First-principles data

Within SevenNet-0 (machine-learned potential), Zr2HfSn3O9 (Cmmm) is found to have a unit cell volume (30 atoms) of 443.8 Å³. Within GFN1-xTB (tight binding), CuAu-ordered GaInP2 is found to have a unit cell volume of 96.24 Å³ and a number of formula units Z of 1. Within r²SCAN0, Bi2Ca4SrO2 (Pmm2) is found to have a unit cell volume (Z = 1) of 225.3 Å³ and a volume per atom of 25.03 Å³. MoTiN (P4/nmm) was studied in DFT-r2SCAN, where its unit cell volume equals 71.08 Å³, its number of atoms in the cell equals 6 and its volume per atom equals 11.85 Å³. Au12Sn3Sb (Fmm2) was studied in DFT-PBEsol (remark: doubtful: it relaxed to a cell whose proportions differ from the given one's by over 8%), where its unit cell volume (Z = 4) equals 1187 Å³ and its volume per atom equals 18.55 Å³. InCo4Sc5 (P4/mmm) was studied in DFT-PBEsol, where its unit cell volume (10 atoms) equals 159.9 Å³. Within DFT-HSE06, CoIrZr2 (R-3m) is found to have a unit cell volume (hexagonal axes) of 208.9 Å³ and a number of atoms in the cell of 12. SnSi3O8 (C2) was studied in rigid-ion Morse (force field), where its unit cell volume equals 354.6 Å³, its number of formula units Z equals 2 and its volume per atom equals 14.77 Å³.